compound; symmetry; theory; smaller of the magnetic-ion shares of the valence and conduction band edge states in DMFT, taken as 0 when no gap exists or a wide band sets it [%]
Hf3Ti2Co2Pd13; C2/m; PBEsol+DMFT at 600 K with a fixed double counting; 0.00
intermetallic Ni₁₃Ga₉; C2/m; PBEsol+DMFT at 600 K with a fixed double counting; 0.00